When Cu on a lattice site in cubic diamond (C) is calculated with DFT-HSE06, the Franck–Condon shift for electron capture at charge 0 is 0.17 eV, the mean phonon energy of the q → q − 1 electron-capture transition with q = 0 is 99 meV and the lower bound to the Huang-Rhys S factor for electron capture at a centre in charge state 0 is 1.7.

We ran r2SCAN with HSE06 band edges on the Ag self-interstitial in Ta$_{4}$Ag$_{2}$O$_{11}$ in R$\bar{3}$c and found that its Franck–Condon shift for electron capture at charge +2 is 0.45 eV, its mean phonon energy of the q → q − 1 electron-capture transition with q = +2 is 60 meV and its lower bound to the Huang-Rhys S factor for electron capture at a centre in charge state +2 is 7.6.

When the Mo interstitial in cubic CdS in F$\bar{4}$3m is calculated with DD-RSH-CAM (remark: further charges may be stable), the Franck–Condon shift for electron capture at charge +3 is 0.62 eV and the spectral width of the emission at T = 300 K (e⁻ capture, initial q = +3) is 0.44 eV.

We ran DFT-HSE06 on Cr incorporated on the Mo sublattice in 2H-MoS$_{2}$ in P6$_{3}$/mmc and found that its Franck–Condon shift for electron capture at charge 0 is 0.16 eV, its mean phonon energy of the q → q − 1 electron-capture transition with q = 0 is 24 meV and its lower bound to the Huang-Rhys S factor for electron capture at a centre in charge state 0 is 6.6.

When Cu on the Sc site in HfScCuS$_{4}$ in Imma is calculated with r2SCAN with HSE06 band edges (remark: further charges may be stable), the Franck–Condon shift for electron capture at charge 0 is 0.15 eV and the spectral width of the emission at T = 300 K (e⁻ capture, initial q = 0) is 0.20 eV.

We ran r2SCAN with HSE06 band edges on N incorporated on the O sublattice in BaZnCO$_{3}$F$_{2}$ in P6$_{3}$/m (remark: further charges may be stable) and found that its Franck–Condon shift for electron capture at charge 0 is 1.40 eV, its mean phonon energy of the q → q − 1 electron-capture transition with q = 0 is 87 meV, its lower bound to the Huang-Rhys S factor for electron capture at a centre in charge state 0 is 16.1, its classical electron capture barrier for charge state 0 is 1.53 eV, its PL peak position for radiative electron capture by the 0 charge state is 2.92 eV and its spectral width of the emission at T = 300 K (e⁻ capture, initial q = 0) is 0.85 eV.

We ran r2SCAN with HSE06 band edges on Rh on the Sb site in RhBa$_{4}$SbO$_{8}$ in Cmmm (remark: further charges may be stable) and found that its relaxation energy E$_{rel}$ (hole capture, initial charge -1) is 0.34 eV.